Simulation summary

At the r2SCAN+U level, rhombohedral MgMn2O6Sn (R3, #146) shows an in-plane (ab) electron effective mass of 1.8 mₑ and an electron mass parallel to the c-axis of 1.1 mₑ.

According to r²SCAN, hexagonal Sb2Te (P-3m1, #164) (+1.5% axial strain in the [11-20] direction) has an average DOS within approximately ±0.2 eV of the Fermi level of 0.067 states/eV per atom.

According to HSE06 + SOC, hole carriers in orthorhombic bromine mononitrate (P2_12_12_1, #19) has a thermoelectric power at 900 K and a carrier density of 1e+18 cm⁻³ of 747 μV K⁻¹, a thermoelectric power at 900 K and a carrier density of 1e+19 cm⁻³ of 549 μV K⁻¹, a thermoelectric power at 900 K and a carrier density of 1e+20 cm⁻³ of 353 μV K⁻¹ and a thermoelectric power at 900 K and a carrier density of 1e+21 cm⁻³ of 172 μV K⁻¹.

At the HSE06 + SOC level, the GaAs–Al0.75Ga0.25As0.625P0.375 heterointerface (substrate: GaAs(110)) shows a conduction band offset of Al0.75Ga0.25As0.625P0.375 with respect to GaAs of 0.111 eV, a valence band offset of GaAs with respect to Al0.75Ga0.25As0.625P0.375 of 0.561 eV, a calculated bandgap of GaAs of 1.304 eV and a calculated bandgap of Al0.75Ga0.25As0.625P0.375 of 1.977 eV.

At the MACE-MPA-0+D3(BJ) (machine-learned potential) level, AlSiS (R-3m) (-0.75% biaxial strain in the (0001) plane) shows an atomic volume of 20.1 Å³/atom.

According to r²SCAN, the orthorhombic CoNi2(011) surface (Immm, #71) (terminated by half a layer of Co, with Ni beneath) has a local moment on the cobalt atoms nearest the surface of 2.10 μB and a local moment on the nickel atoms nearest the surface of 0.84 μB.

At the r2SCAN with HSE06 band edges level, Zn_Ag in wurtzite-kesterite Ag2S4SiZn (2a site, fractional coordinates 0.23, 0.32, 0.75, growth limit where the defect forms most readily) shows a defect formation enthalpy with the Fermi energy at midgap of 0.69 eV.

At the r²SCAN level, trigonal O2PbTh2 (P-3m1, #164) shows an E_form of -2.54 eV atom⁻¹.